monoclinic HfSe₃ (001) covered by cubic CuI (110) was studied in r²SCAN+rVV10, where its work of separation (WoS) equals 0.134 J/m2, its d_min (film–substrate) equals 2.46 angstrom and its interfacial dipole energy equals 0.370 eV. triclinic In₄Sn₃O₁₂ (100) covered by cubic ZnS (110) was studied in r²SCAN+rVV10, where its work of separation (WoS) equals 0.842 J/m2, its d_min (film–substrate) equals 1.94 angstrom and its interfacial dipole energy equals 0.663 eV. Within r²SCAN+rVV10, trigonal Ge₂As₂Te₅ (0001) covered by rhombohedral Bi₂Se₃ (0001) is found to have a work of separation (WoS) of 0.328 J/m2 and a d_min (film–substrate) of 3.75 angstrom. I4/mmm TiGa3(112) on I4/mmm HfH2(101) was studied in r²SCAN+rVV10, where its work of separation (WoS) equals 2.43 J/m2, its d_min (film–substrate) equals 1.97 angstrom and its contact potential difference equals 0.263 eV. Within r²SCAN+rVV10, hexagonal CdSe (101̄0) covered by tetragonal RbAgO (110) is found to have a work of separation (WoS) of 0.403 J/m2, a d_min (film–substrate) of 2.23 angstrom and an interfacial dipole energy of -1.80 eV. monoclinic Ni₃Sn₄ (100) covered by rhombohedral Zr₃O (101̄1) was studied in r²SCAN+rVV10, where its work of separation (WoS) equals 3.48 J/m2, its d_min (film–substrate) equals 2.10 angstrom and its contact potential difference equals -1.21 eV. Fm-3m MgO(100) on Pnma LaYO3(100) was studied in r²SCAN+rVV10, where its work of separation (WoS) equals 0.863 J/m2, its d_min (film–substrate) equals 2.07 angstrom and its interfacial dipole energy equals -0.0375 eV. spinel ZnRh₂O₄ (110) covered by cubic CsCl (110) was studied in r²SCAN+rVV10, where its work of separation (WoS) equals 1.17 J/m2, its d_min (film–substrate) equals 2.37 angstrom and its interfacial dipole energy equals -1.99 eV. Within r²SCAN+rVV10, Fm-3m BaTe(100) on Im-3 IrP3(100) is found to have a work of separation (WoS) of 0.68 J/m2, a d_min (film–substrate) of 2.53 angstrom and an interfacial dipole energy of -1.41 eV. sillenite Bi₁₂SiO₂₀ (100) covered by monoclinic HfZrO₄ (001) [ferroelectric hafnia (100)] was studied in r²SCAN+rVV10, where its work of separation (WoS) equals 1.47 J/m2 and its d_min (film–substrate) equals 2.06 angstrom. Pnma IrSi(011) on P63/mmc Tl(10-10) was studied in r²SCAN+rVV10, where its work of separation (WoS) equals 1.71 J/m2, its d_min (film–substrate) equals 2.87 angstrom and its contact potential difference equals 1.30 eV. P63mc ZnO(10-10) on P21/c TaON(100) was studied in r²SCAN+rVV10, where its work of separation (WoS) equals 1.03 J/m2, its d_min (film–substrate) equals 1.89 angstrom and its interfacial dipole energy equals -0.455 eV. Within r²SCAN+rVV10, orthorhombic PbO (100) covered by zinc-blende AlSb (110) is found to have a work of separation (WoS) of 0.25 J/m2, a d_min (film–substrate) of 3.84 angstrom and an interfacial dipole energy of 0.15 eV. Within r²SCAN+rVV10, F-43m BeTe(110) on Pnma La2TiO5(001) is found to have a work of separation (WoS) of 1.62 J/m2, a d_min (film–substrate) of 1.50 angstrom and an interfacial dipole energy of 2.50 eV. Within r²SCAN+rVV10, rhombohedral Fe₂O₃ (101̄1) covered by ferroelectric orthorhombic HfO₂ (100) is found to have a work of separation (WoS) of 1.91 J/m2, a d_min (film–substrate) of 1.91 angstrom and an interfacial dipole energy of 0.62 eV. perovskite YScO₃ (001) covered by fcc Ac (110) was studied in r²SCAN+rVV10 (remark: this method failed a lab check: work of separation), where its work of separation (WoS) equals 1.36 J/m2. Within r²SCAN+rVV10, cubic TiN (100) covered by orthorhombic Pd₂B (010) is found to have a work of separation (WoS) of 1.55 J/m2, a d_min (film–substrate) of 2.12 angstrom and a contact potential difference of 1.76 eV. Within r²SCAN+rVV10, c-BN (110) covered by monoclinic ZnV₂O₆ (101̄) is found to have a work of separation (WoS) of 1.09 J/m2, a d_min (film–substrate) of 1.47 angstrom and an interfacial dipole energy of -0.59 eV. Within r²SCAN+rVV10, R-3m SrZrN2(10-14) on Pnma LaScO3(111) is found to have a work of separation (WoS) of 1.72 J/m2, a d_min (film–substrate) of 2.19 angstrom and an interfacial dipole energy of 0.08 eV. cubic CdSe (110) covered by monoclinic As₂Te₃ (201) was studied in r²SCAN+rVV10, where its work of separation (WoS) equals 0.255 J/m2, its d_min (film–substrate) equals 3.00 angstrom and its interfacial dipole energy equals -0.488 eV. Within r²SCAN+rVV10, Pnma SrCO3(001) on P-4m2 AlGaAs2(112) [zincblende (110)] is found to have a work of separation (WoS) of 0.65 J/m2, a d_min (film–substrate) of 1.82 angstrom and an interfacial dipole energy of -2.19 eV. orthorhombic Na₂PtO₂ (001) covered by fcc Ag (111) was studied in r²SCAN+rVV10 (remark: this method failed a lab check: work of separation), where its work of separation (WoS) equals 0.667 J/m2. hexagonal LaCu₂ (0001) covered by tetragonal YSi₂ (103) was studied in r²SCAN+rVV10, where its work of separation (WoS) equals 2.55 J/m2, its d_min (film–substrate) equals 2.26 angstrom and its contact potential difference equals -0.0510 eV. cubic InP (110) covered by perovskite NdScO₃ (001) was studied in r²SCAN+rVV10, where its work of separation (WoS) equals 1.38 J/m2, its d_min (film–substrate) equals 2.15 angstrom and its interfacial dipole energy equals -1.48 eV. Fd-3m TiW(100) [bcc (100)] on Pm-3m YPd3(100) was studied in r²SCAN+rVV10, where its work of separation (WoS) equals 4.43 J/m2, its d_min (film–substrate) equals 2.52 angstrom and its contact potential difference equals -1.03 eV. Fm-3m HfN(100) on Fm-3m TaC(100) was studied in r²SCAN+rVV10, where its work of separation (WoS) equals 3.86 J/m2, its d_min (film–substrate) equals 2.20 angstrom and its contact potential difference equals -1.44 eV. Ag (001) deposited on Mo-terminated MoB₂ (0001) (rhombohedral MoB₂ type) was studied in r²SCAN+rVV10, where its interfacial cleavage energy equals 2.74 J/m2, its work of adhesion (capped at twice the metal surface energy) equals 2.59 J/m2, its Young–Dupré contact angle equals 0 deg and its equilibrium interface separation d_eq equals 2.33 angstrom. P6/mmm TiB2(10-12) on Im-3m W(110) was studied in r²SCAN+rVV10, where its work of separation (WoS) equals 4.55 J/m2, its d_min (film–substrate) equals 2.18 angstrom and its contact potential difference equals -1.48 eV. cubic YPt₃ (100) covered by cubic TmMg (100) was studied in r²SCAN+rVV10, where its work of separation (WoS) equals 5.44 J/m2, its d_min (film–substrate) equals 2.52 angstrom and its contact potential difference equals -2.12 eV. cubic CdSe (110) covered by MAX-phase Ti₂AlN (101̄0) was studied in r²SCAN+rVV10 (remark: this method failed a lab check: work of separation), where its work of separation (WoS) equals 0.972 J/m2. rhombohedral ZnTiO₃ (0001) covered by CaCu5-type ThIr₅ (0001) was studied in r²SCAN+rVV10 (remark: this method failed a lab check: work of separation), where its work of separation (WoS) equals 2.26 J/m2. Within r²SCAN+rVV10, Co (0001) deposited on GeO₂ (110) (rutile structure) (remark: this method failed a lab check: a work of adhesion's change between two substrates) is found to have an interfacial cleavage energy of 1.58 J/m2, a work of adhesion (capped at twice the metal surface energy) of 1.58 J/m2 and a Young–Dupré contact angle of 112 deg.